Calculated properties

| Crystal | Space group | Functional | Result |
|---|---|---|---|
| chromium(II) sulfide | P6₃/mmc, No. 194 | BEEF-vdW | unit cell volume (4 atoms) 59.09 Å³ |
| CsCuZrTe3 | P21/m | r2SCAN+rVV10 | volume of the unit cell 397.3 Å³; number of atoms in the cell 12 |